compound, space group, functional, result
K2CuVS4, Fddd, r2SCAN+rVV10, abs(CQ) for Cu 8.65 MHz; maximum copper nuclear quadrupole resonance (NQR) frequency 4.49 MHz; electric field gradient Vzz at V 1.28 ×10²¹ V/m²; electric field gradient asymmetry η at the vanadium nucleus 0.69; abs(CQ) for V 1.61 MHz; maximum vanadium nuclear quadrupole resonance (NQR) frequency 0.328 MHz
CaMgPtGa2, "Imm2, orthorhombic", r2SCAN, abs(CQ) for Mg 4.95 MHz; maximum magnesium nuclear quadrupole resonance (NQR) frequency 1.39 MHz
PtCuZn, Imm2, r2SCAN, abs(CQ) for Zn 9.19 MHz; maximum zinc nuclear quadrupole resonance (NQR) frequency 2.76 MHz
Cs2RbPu3F12, "R-3m, rhombohedral", r2SCAN+U, abs(CQ) for Rb 16.0 MHz; maximum rubidium nuclear quadrupole resonance (NQR) frequency 7.98 MHz
K2Sc2SnSe6, C2/m, r2SCAN+rVV10, abs(CQ) for Sc 1.01 MHz; maximum scandium nuclear quadrupole resonance (NQR) frequency 0.208 MHz; electric field gradient Vzz at Sn -3.37 ×10²¹ V/m²; electric field gradient asymmetry η at the tin nucleus 0.45
MgTi2Co3, "P4/mmm, tetragonal", r2SCAN, abs(CQ) for Ti 5.20 MHz; maximum titanium nuclear quadrupole resonance (NQR) frequency 1.11 MHz
HfZrAl2, "P4/mmm, tetragonal", r2SCAN, abs(CQ) for Zr 13.1 MHz; maximum zirconium nuclear quadrupole resonance (NQR) frequency 3.92 MHz; electric field gradient Vzz at Al -2.68 ×10²¹ V/m²; electric field gradient asymmetry η at the aluminum nucleus 0.00; abs(CQ) for Al 9.52 MHz; maximum aluminum nuclear quadrupole resonance (NQR) frequency 2.85 MHz
Ba6Pd2Ge, "Fmmm, orthorhombic", r2SCAN+rVV10, abs(CQ) for Ge 12.9 MHz; maximum germanium nuclear quadrupole resonance (NQR) frequency 1.98 MHz
AcCoIO6, "P312, trigonal", r2SCAN, abs(CQ) for O 8.41 MHz; maximum oxygen nuclear quadrupole resonance (NQR) frequency 2.50 MHz
calcium zinc oxysulfide, "Cmc2_1, orthorhombic", r2SCAN, abs(CQ) for Zn 17.1 MHz; maximum zinc nuclear quadrupole resonance (NQR) frequency 4.93 MHz; electric field gradient Vzz at O 5.35 ×10²¹ V/m²; electric field gradient asymmetry η at the oxygen nucleus 0.80; abs(CQ) for O 3.31 MHz; maximum oxygen nuclear quadrupole resonance (NQR) frequency 0.906 MHz
NaBa3PaO6, "R-3c, rhombohedral", r2SCAN, abs(CQ) for O 1.21 MHz; maximum oxygen nuclear quadrupole resonance (NQR) frequency 0.360 MHz
BaCrTe3, Pbcm, r2SCAN+rVV10, abs(CQ) for Cr 2.39 MHz; maximum chromium nuclear quadrupole resonance (NQR) frequency 1.27 MHz